First-principles data

Within PBEsol, CoN2Zr2 (I4/mmm) is found to have a volume of the unit cell of 117.4 Å³ and a number of atoms in the cell of 10.
Within r²SCAN, AgBi5Nb4O18 (Cm) is found to have a unit cell volume of 765.0 Å³ and a number of atoms in the cell of 56.
MoNbW2 (Immm) was studied in MACE-MPA-0 (machine-learned potential), where its unit cell volume (Z = 2) equals 131.7 Å³.
Ag2Sn3 (P-3m1) was studied in PBE+D3(BJ), where its unit cell volume equals 123.1 Å³ and its number of formula units Z equals 1.
Li2CuSb (Fm-3m) was studied in PBE, where its unit cell volume equals 257.7 Å³ and its number of atoms in the cell equals 16.
Within MACE-MPA-0 (machine-learned potential), SeZn (Fm-3m) is found to have a cell volume V of 153.9 Å³, a number of atoms in the cell of 8 and a volume per atom of 19.23 Å³.
Cu3Au-type Cu3Pt was studied in PET-MAD-S 1.6 (machine-learned potential), where its conventional cell volume (4 atoms) equals 50.05 Å³.
Within r2SCAN+rVV10, K3CuAu2Cl9 (P-3m1) is found to have a conventional cell volume of 362.7 Å³ and a number of atoms in the cell of 15.